a thermal average over PBEsol's bands (fitted to HSE06's) gives Mg2N4SiSn (I-42m) a HSE06 hole conductivity mass m*_cond of 1.464 m_e.